FeInTeO₆ in #102
functional: r²SCAN+U
average vibrational frequency of the iron atoms: 241 cm⁻¹
average vibrational frequency of the indium atoms: 179 cm⁻¹
average vibrational frequency of the tellurium atoms: 257 cm⁻¹
average vibrational frequency of the oxygen atoms: 461 cm⁻¹

zinc tantalate in #44
functional: r2SCAN meta-GGA
average vibrational frequency of the zinc atoms: 168 cm⁻¹
average vibrational frequency of the tantalum atoms: 177 cm⁻¹
average vibrational frequency of the oxygen atoms: 447 cm⁻¹

PdTe2 in P-3m1
functional: r²SCAN+rVV10
average vibrational frequency of the palladium atoms: 145 cm⁻¹
average vibrational frequency of the tellurium atoms: 104 cm⁻¹

AgRu(PO₄)₂ in #12
functional: r2SCAN meta-GGA
average vibrational frequency of the silver atoms: 100 cm⁻¹
average vibrational frequency of the ruthenium atoms: 270 cm⁻¹
average vibrational frequency of the phosphorus atoms: 600 cm⁻¹
average vibrational frequency of the oxygen atoms: 500 cm⁻¹

InGaAsP in #160
functional: r²SCAN+rVV10
average vibrational frequency of the indium atoms: 132 cm⁻¹
average vibrational frequency of the gallium atoms: 162 cm⁻¹
average vibrational frequency of the arsenic atoms: 189 cm⁻¹
average vibrational frequency of the phosphorus atoms: 280 cm⁻¹

BaSiN₂ in #64
functional: r2SCAN meta-GGA
average vibrational frequency of the barium atoms: 102 cm⁻¹
average vibrational frequency of the silicon atoms: 521 cm⁻¹
average vibrational frequency of the nitrogen atoms: 540 cm⁻¹

CuGaCr₄Se₈ in #216
functional: r2SCAN meta-GGA
average phonon frequency ⟨ω⟩: 179 cm⁻¹
Debye temperature from the first moment of the phonon density of states: 343 K
widest phononic band gap: 10 cm⁻¹
zero-point energy (ZPE): 33.2 meV atom⁻¹
specific heat at constant volume at 298 K: 0.335 J/(g K)

MgNiO2 in P4/mmm
functional: r²SCAN+U
average vibrational frequency of the magnesium atoms: 347 cm⁻¹
average vibrational frequency of the nickel atoms: 234 cm⁻¹
average vibrational frequency of the oxygen atoms: 439 cm⁻¹